DFT results

With r2SCAN+rVV10, we obtain for hexagonal osmium monoboride (OsB) (space group #187) a ρ of 16.27 g cm⁻³, an energy relative to competing phases of -34 meV/atom, a cohesive energy per atom of 7.71 eV/atom and a density of states at the Fermi energy of 0.24 per eV per atom.